Simulation summary

At the r2SCAN+U level, NaSr3FeO6 [R-3c] shows a TN of 14 K, a magnetic transition temperature (MFA) of 18 K, a θCW of -6.6 K, a spin-wave bandwidth of 4.1 meV, a spin-wave velocity vsw (maximum) of 1.6 km/s and a smallest spin wave velocity of 1.2 km/s.
At the r2SCAN+U level, MgMnVP2O8F2 [P1] shows a TN of 31 K, a magnetic transition temperature (MFA) of 55 K, a θCW of 3.7 K, a spin-wave bandwidth of 33 meV, a spin-wave velocity vsw (maximum) of 2.7 km/s and a smallest spin wave velocity of 0.76 km/s.
According to r2SCAN, AgTl2F8 [C2/m] has a TN of 29 K, a magnetic transition temperature (MFA) of 41 K, a θCW of -45 K, a spin-wave bandwidth of 22 meV, a spin-wave velocity vsw (maximum) of 14 km/s and a smallest spin wave velocity of 7.8 km/s.
According to r2SCAN+rVV10, C10H14Cl2CoN2O2 [P-1] has a TN of 3.9 K, a magnetic transition temperature (MFA) of 7.4 K, a θCW of -7.8 K, a spin-wave bandwidth of 1.3 meV, a spin-wave velocity vsw (maximum) of 1.0 km/s and a smallest spin wave velocity of 0.17 km/s.
At the r2SCAN+U level, CrNiTl2F6 [I4/mmm] shows a TN of 123 K, a magnetic transition temperature (MFA) of 181 K, a θCW of -99 K, a spin-wave bandwidth of 48 meV, a spin-wave velocity vsw (maximum) of 8.9 km/s and a smallest spin wave velocity of 6.9 km/s.
At the r2SCAN level, Sn2V4CN [P-3m1] (remark: The state that began with all its spins parallel has moments of quite other sizes, and lies 58 meV per spin above this order in r2SCAN, which is far less than in the model. So its spins don't follow the model, and none of these values can be relied on) shows a TN of 574 K, a magnetic transition temperature (MFA) of 1150 K, a θCW of -542 K and a spin-wave bandwidth of 492 meV.
According to r2SCAN+U+rVV10, Rb2MnCl4 [I4/mmm] has a TN of 49 K, a magnetic transition temperature (MFA) of 123 K, a θCW of -135 K, a spin-wave bandwidth of 13 meV and a spin-wave velocity vsw (maximum) of 6.8 km/s. Experimentally, Rb2MnCl4 (I4/mmm) has a Néel temperature of 57 K.
According to r2SCAN, Gd2Ti2O7 [C2/m] has a TN of 4.7 K, a magnetic transition temperature (MFA) of 10 K, a θCW of -10 K, a spin-wave bandwidth of 0.74 meV, a spin-wave velocity vsw (maximum) of 0.33 km/s and a smallest spin wave velocity of 0.07 km/s. When Gd2Ti2O7 (Fd-3m) is measured, the Curie-Weiss temperature is -9.9 K. When Gd2Ti2O7 (pyrochlore, Fd-3m) is measured, the Néel temperature is 1.1 K (polycrystal, upper of two magnetic transitions, to partially ordered state, specific heat).
According to r2SCAN+rVV10, Mn2PS6 [P-31m] has a TN of 479 K, a magnetic transition temperature (MFA) of 855 K, a θCW of 855 K and a spin-wave bandwidth of 290 meV.
According to r2SCAN+rVV10, NbCs2Cl4F2 [I4/mmm] has a TN of 6.0 K, a magnetic transition temperature (MFA) of 14 K, a θCW of -15 K, a spin-wave bandwidth of 7.5 meV and a spin-wave velocity vsw (maximum) of 5.9 km/s.
According to r2SCAN, MnAg2GeS4 [I-42m] has a TN of 14 K, a magnetic transition temperature (MFA) of 31 K, a θCW of -47 K, a spin-wave bandwidth of 4.1 meV and a spin-wave velocity vsw (maximum) of 3.4 km/s.
At the r2SCAN+U level, Sr2FeTeO6 [P-1] shows a TN of 53 K, a magnetic transition temperature (MFA) of 72 K, a θCW of -97 K, a spin-wave bandwidth of 11 meV, a spin-wave velocity vsw (maximum) of 6.8 km/s and a smallest spin wave velocity of 3.7 km/s.